When InGa2N3 [Cc] is calculated with r2SCAN, the largest Pockels coefficient is 1.51 pm/V, the largest n3r is 24.1 pm/V and the largest n3r over the permittivity along the field is 2.12 pm/V.

We ran r2SCAN+U on Cr2FeNaO8 [C2/m, no. 12] and found that its field gradient Vzz (Na) is 0.66 ×10²¹ V/m², its field gradient's asymmetry (Na) is 0.89, its quadrupole coupling size (Na) is 1.67 MHz, its highest NQR line (Na) is 0.938 MHz, its field gradient Vzz (Fe) is 0.37 ×10²¹ V/m² and its field gradient's asymmetry (Fe) is 1.